Computed values

Pbcn W2C(010) on P63/mmc LiNbO2(0001) was studied in r2SCAN+rVV10 with HSE06 band edges (remark: this method failed a lab check: a barrier's change between two metals on one substrate), where its Schottky barrier to the conduction band equals 2.24 eV and its Schottky barrier to the valence band equals 0.122 eV.
rhombohedral KSmS₂(0001) covered by hexagonal Tm(0001) was studied in r2SCAN+rVV10 with HSE06 band edges (remark: this method failed a lab check: a barrier's change between two metals on one substrate; 4f levels left out), where its Schottky barrier to the conduction band equals 2.73 eV and its Schottky barrier to the valence band equals 0.365 eV.
Fm-3m NdS(100) on P4/nmm SmSF(001) was studied in r2SCAN+rVV10 with HSE06 band edges (remark: this method failed a lab check: a barrier's change between two metals on one substrate; 4f levels left out), where its Schottky barrier to the conduction band equals -0.425 eV and its Schottky barrier to the valence band equals 2.46 eV.
Within r2SCAN+rVV10 with HSE06 band edges, scheelite-type CaZnF₄(101) covered by hexagonal Nb₂AlC(0001) (remark: this method failed a lab check: a barrier's change between two metals on one substrate) is found to have a Schottky barrier to the conduction band of 1.59 eV and a Schottky barrier to the valence band of 6.24 eV.
Within r2SCAN with HSE06 band edges, NbIr on InGaP2(001) (remark: this method failed its lab check) is found to have a Schottky barrier to the conduction band of 0.69 eV and a Schottky barrier to the valence band of 1.04 eV.
amorphous Al₀.₇Si₀.₃O₀.₆₆N₀.₆₆ on top of GaN was studied in r2SCAN with hybrid band edges (remark: a learned potential made the glass; this method failed a lab check: barrier for electrons), where its conduction band offset (insulator relative to the semiconductor) equals 1.974 eV.
P63/mmc AuSn(10-11) on Pn-3m SiC2N4(100) was studied in r2SCAN+rVV10 with HSE06 band edges (remark: this method failed a lab check: a barrier's change between two metals on one substrate), where its Schottky barrier to the conduction band equals 3.65 eV and its Schottky barrier to the valence band equals 1.91 eV.
Within r2SCAN with HSE06 band edges, Ti2In5 on 6H-SiC(000-1) (remark: this method failed its lab check) is found to have a Schottky barrier to the conduction band of 1.47 eV and a Schottky barrier to the valence band of 1.44 eV.
Within r2SCAN+rVV10 with HSE06 band edges, P4/mmm BaNb7O9(001) on Pmn21 Cu2HgSiSe4(010) (remark: this method failed a lab check: a barrier's change between two metals on one substrate) is found to have a Schottky barrier to the conduction band of 0.32 eV and a Schottky barrier to the valence band of 0.72 eV.
Sb₂O₃(100) (valentinite structure) with an Ir(111) overlayer was studied in r2SCAN+rVV10 with HSE06 band edges, where its Schottky barrier to the conduction band equals 1.44 eV.
VPd₂/GaN(0001) was studied in r2SCAN with HSE06 band edges (remark: this method failed its lab check), where its Schottky barrier to the conduction band equals 1.09 eV and its Schottky barrier to the valence band equals 2.06 eV.
Within r2SCAN with HSE06 band edges, ScPd₃/SiGe(110) (remark: this method failed its lab check) is found to have a Schottky barrier to the conduction band of 0.61 eV and a Schottky barrier to the valence band of 0.42 eV.